Task: estimate the r2SCAN result for silver selenide (space group Pn-3m).
Answer: conduction-band effective mass 0.28 m0
Experiment gives Ag2Se (P212121) an electron mass of 0.32 m_e.

Q: What does r2SCAN+rVV10 give for neptunium tetrachloride (space group C2/m)?
A: The conduction-band effective mass is 9.20 m0.

Q: What does r2SCAN+U give for HgCoPu2O8 (space group Cmmm)?
A: The conduction-band effective mass is 4.20 m0.

Q: What does r2SCAN give for AlTlO2 (space group R32)?
A: The conduction-band effective mass is 0.61 m0.